Calculated properties

Formula	Space group	Functional	Energy above hull [meV/atom]	Cohesive energy [eV/atom]	Density [g/cm³]	Formation energy with spin-orbit coupling [eV/atom]
Na3LaAc2Te6	C2/m	r²SCAN+rVV10	2	4.17	5.55	-1.641